First-principles data

Compound, Space group, Method, Remark, Result
Sc₈CoAl₂, Immm, DFT (r2SCAN), -, unit cell volume (22 atoms) 464.0 Å³
MoGeO2, C2/m, DFT-PBEsol, doubtful: it relaxed to a cell whose proportions differ from the given one's by over 8%, volume of the conventional unit cell (8 atoms) 93.48 Å³; volume per atom 11.68 Å³
VHfCN, I4̄m2, MACE-MPA-0 (machine-learned potential), -, unit cell volume 171.3 Å³; number of formula units Z 4; volume per atom 10.70 Å³
TiPdPb, F4̄3m, EAM (force field), -, unit cell volume (Z = 4) 283.8 Å³
ScIn₄Cl₇, C2/m, r2SCAN+rVV10, -, unit-cell volume (24 atoms) 684.7 Å³; volume per atom 28.53 Å³
CdRh₂S₄, Fd3̄m, r2SCAN+rVV10, -, conventional cell volume 1050 Å³; number of atoms in the cell 56
half-Heusler LiMgN, -, hybrid DFT (HSE06), -, unit cell volume (12 atoms) 121.2 Å³; volume per atom 10.10 Å³
CaRh₃Ga₂, P6/mmm, DFT (r2SCAN), -, cell volume (6 atoms) 102.5 Å³
Ba₂MnHg₂As₂O₂, I4/mmm, DFT (r2SCAN), -, unit cell volume 376.0 Å³; number of atoms in the cell 18
BaCaTiO4, I4mm, DFT-PBE, -, cell volume 199.0 Å³; number of atoms in the cell 14
Ti₂TaN₃, P6₃/mmc, DFT (r2SCAN), -, unit cell volume 237.1 Å³; number of atoms in the cell 24
Ni₂AuIn₄, R3̄m, DFT (r2SCAN), -, cell volume (hexagonal axes) 413.6 Å³; number of formula units Z 3
InAl₂GaAsBi₃, Pm, DFT-PBEsol, -, volume of the unit cell 246.4 Å³; number of atoms in the cell 8
Bi2Te, P-3m1, SevenNet-l3i5 (machine-learned potential), -, volume of the conventional unit cell 431.0 Å³; number of formula units Z 4
Ag₂ZnSiSSe₃, Cm, DFT (r2SCAN), -, volume of the conventional unit cell 371.3 Å³; number of formula units Z 2; volume per atom 23.21 Å³
Ti₃Te₄, C2/m, DFT-PBEsol, -, volume of the unit cell (Z = 2) 321.8 Å³; volume per atom 22.99 Å³
TaTi₅In₂, I4/mmm, r2SCAN+rVV10+SOC, -, unit cell volume (Z = 2) 287.9 Å³
TlLi₂BiCl₆, R3̄, DFT-PBEsol, -, "volume of the unit cell (hexagonal axes, 30 atoms) 843.6 Å³"
CoNi₄Al₅, P4/mmm, DFT-PBEsol, -, unit cell volume 116.3 Å³; number of atoms in the cell 10
Cs₂In₂Sb₂I, Immm, r2SCAN+rVV10, -, conventional cell volume 569.1 Å³; number of atoms in the cell 14
SrRhFeB2, I-4m2, hybrid DFT (HSE06), "doubtful: a missing or small moment may come from starting with too little spin, or none", unit cell volume 153.4 Å³; number of formula units Z 2
Zr₂VC₃, Immm, PET-MAD-S 1.6 (machine-learned potential), -, cell volume (Z = 2) 140.7 Å³
SnF₂Br₂, Cmmm, PBE+D3(BJ), -, volume of the unit cell 282.7 Å³; number of formula units Z 2
Mn₂ZnC, P6₃/mmc, DFT (r2SCAN), -, unit cell volume 91.44 Å³; number of formula units Z 2; volume per atom 11.43 Å³
Pb₂(SeO₃)F₂, Cm, r2SCAN+rVV10, -, unit cell volume 258.2 Å³; number of atoms in the cell 16; volume per atom 16.14 Å³
Mo₂W₂Cr₉, R3m, DFT (r2SCAN), -, "volume of the conventional unit cell (hexagonal axes, 39 atoms) 501.3 Å³"
K₂AlInTe₄, I4̄2m, PBE+D3(BJ), -, volume of the unit cell 517.7 Å³; number of formula units Z 2; volume per atom 32.36 Å³
perovskite CeVO₃, Pnma, r2SCAN+U, -, unit cell volume 240.4 Å³; number of atoms in the cell 20; volume per atom 12.02 Å³
Cs2Na2HgAs2, R-3m, DFT (LDA), -, unit cell volume (hexagonal axes) 725.8 Å³; number of formula units Z 3
MgTaIr₂, Fm3̄m, DFT (r2SCAN), -, unit cell volume (16 atoms) 248.0 Å³
As₂Te₃, Pnma, HSE06+D3, -, unit cell volume (Z = 4) 541.8 Å³
CsCuO, Cmcm, DFT (r2SCAN), -, volume of the conventional unit cell (12 atoms) 314.0 Å³; volume per atom 26.17 Å³